PBEsol+DMFT at 600 K, paramagnetic gives Li₂FeSbO₆ (#146) (double counting: following, kelvin: 600) an E_g (DMFT, paramagnetic) of 1.6 eV, a largest PM-state long-lived site magnetic moment along one axis calculated with DMFT of 2.9 Bohr magnetons and a largest equal-time local moment ⟨m_z²⟩^(1/2) from dynamical mean-field theory (DMFT) of 3.19 Bohr magnetons.
DFT (r2SCAN) gives Nb₃B₃C (#63) a G of 203 GPa and a Young's modulus of 492 GPa.
r2SCAN+rVV10 predicts that ReAlSi (#5) has a formation energy of -0.5 eV atom⁻¹.
hybrid DFT (HSE06) predicts that ordered Mg₀.₅Zn₀.₅Te (#31) has a calculated E_g (direct) of 2.71 eV.